Calculated properties

crystal & space group & theory & result \\
\hline
CuCaSrF$_6$ & P$\bar{3}$1c, No. 163 & r²SCAN & effective density of states at the valence band edge at 300 K 1.4e+21 cm^-3; ΔE to next VB (same spin) 0.00 eV; absolute energy difference between the majority- and minority-spin VBMs 0.71 eV \\
Cs2VW3O12 & R-3m & r²SCAN+U & effective density of states at the valence band edge at 300 K 5.9e+19 cm^-3; ΔE to next VB (same spin) 1.69 eV; absolute energy difference between the majority- and minority-spin VBMs 1.77 eV \\
EuI$_3$O$_9$ & P2$_1$/c, No. 14 & r²SCAN & effective density of states at the valence band edge at 300 K 1.1e+20 cm^-3; ΔE to next VB (same spin) 0.00 eV; absolute energy difference between the majority- and minority-spin VBMs 0.05 eV \\
Ti$_2$FeBa$_4$O$_{10}$ & Cmce, No. 64 & r²SCAN+U & effective density of states at the valence band edge at 300 K 7e+20 cm^-3; ΔE to next VB (same spin) 0.00 eV; absolute energy difference between the majority- and minority-spin VBMs 0.46 eV \\
CrP4O11 & P21/c & r²SCAN+U & effective density of states at the valence band edge at 300 K 2e+21 cm^-3; ΔE to next VB (same spin) 0.00 eV \\
VCrGa & I4mm & r²SCAN & effective density of states at the valence band edge at 300 K 7.5e+19 cm^-3; ΔE to next VB (same spin) 1.04 eV; absolute energy difference between the majority- and minority-spin VBMs 0.50 eV \\
Tl2HgNpBr6 & R3 & r²SCAN+rVV10 & effective density of states at the valence band edge at 300 K 5.1e+19 cm^-3; ΔE to next VB (same spin) 0.27 eV; absolute energy difference between the majority- and minority-spin VBMs 0.20 eV \\
C22H22N4NiO4 & P-1 & r²SCAN+rVV10 & effective density of states at the valence band edge at 300 K 6.9e+20 cm^-3; ΔE to next VB (same spin) 0.37 eV; absolute energy difference between the majority- and minority-spin VBMs 0.34 eV \\